DFT results

Zn<sub>2</sub>Ni (#123) by r2SCAN meta-GGA → cell volume 43.71 Å³, number of atoms in the cell 3, volume per atom 14.57 Å³
WLuO<sub>4</sub> (#13) by DFT (PBEsol) → cell volume (Z = 2) 140.1 Å³
GaB<sub>2</sub>N<sub>2</sub>P (#8) by DFT (PBEsol) → cell volume 312.8 Å³, number of atoms in the cell 24
TiZr<sub>2</sub>N<sub>3</sub> (#164) by WC → cell volume 66.52 Å³, number of atoms in the cell 6
Mn<sub>3</sub>Si<sub>4</sub> (#139) by r2SCAN meta-GGA → cell volume 151.9 Å³, number of atoms in the cell 14
Mg<sub>2</sub>GeSiN<sub>4</sub> (#31) by r2SCAN meta-GGA → cell volume 177.8 Å³, number of atoms in the cell 16, volume per atom 11.11 Å³
K<sub>6</sub>B<sub>2</sub>AsP<sub>3</sub> (#1) by r2SCAN meta-GGA → cell volume (12 atoms) 354.0 Å³
Al<sub>2</sub>MnO<sub>4</sub> (#82) by r2SCAN meta-GGA → cell volume 175.1 Å³, number of formula units Z 2
NbTaSe (#129) by BEEF-vdW → cell volume 118.3 Å³, number of atoms in the cell 6
KN(NH2) (C2/m) by r2SCAN meta-GGA → cell volume (20 atoms) 319.2 Å³, volume per atom 15.96 Å³
AgBaS<sub>2</sub> (#123) by r2SCAN-L → cell volume (Z = 1) 104.2 Å³
Cs<sub>2</sub>SeBr<sub>6</sub> (#225) by PET-OMat-S (machine-learned potential) → cell volume 1391 Å³, number of atoms in the cell 36
Ni<sub>6</sub>ScAsP<sub>3</sub> (#187) by WC → cell volume 134.6 Å³, number of atoms in the cell 11, volume per atom 12.24 Å³
B1 ScSe by HSE12s → cell volume 160.4 Å³, number of formula units Z 4
MgAgGa (Pnma) by r2SCAN meta-GGA → cell volume (12 atoms) 215.4 Å³
Hg2Sn4TeSSe4 (Cmmm) by PET-MAD-S 1.6 (machine-learned potential) → cell volume 634.7 Å³, number of formula units Z 2, volume per atom 26.45 Å³
ScYTe<sub>3</sub> (#13) by r2SCAN+rVV10 → cell volume 646.8 Å³, number of atoms in the cell 20
Mo<sub>5</sub>B<sub>6</sub> (#65) by r2SCAN meta-GGA → cell volume (22 atoms) 216.7 Å³
Ni<sub>4</sub>PdPtFe<sub>2</sub> (#25) by MACE-MPA-0 (machine-learned potential) → cell volume (8 atoms) 99.82 Å³
Zn<sub>2</sub>Ni<sub>3</sub>Ba (#191) by AM05 → cell volume 93.89 Å³, number of atoms in the cell 6, volume per atom 15.65 Å³
rock-salt ZnTe by DFT (PBE) → cell volume (8 atoms) 190.4 Å³
SnPtPdSc (#216) by r2SCAN+SOC → cell volume 280.4 Å³, number of formula units Z 4
FeCoF<sub>4</sub> (#109) by r2SCAN+U → cell volume 287.3 Å³, number of formula units Z 4, volume per atom 11.97 Å³
AlTlCu<sub>2</sub>Se<sub>2</sub>S<sub>2</sub> (#1) by HSE06 hybrid DFT → cell volume 176.5 Å³, number of atoms in the cell 8, volume per atom 22.06 Å³